Computed values

gamma-TeO2 / r2SCAN / unit cell volume (Z = 4): 188.2 Å³
W2CoPt in Pmm2 / PET-MAD-S 1.6 (machine-learned potential) / unit cell volume (4 atoms): 56.71 Å³
LaOH in F-43m / r2SCAN+D3(BJ) / unit cell volume: 180.8 Å³ / number of formula units Z: 4
RbAu3Sn in R3m / r2SCAN / unit cell volume (hexagonal axes, 15 atoms): 424.3 Å³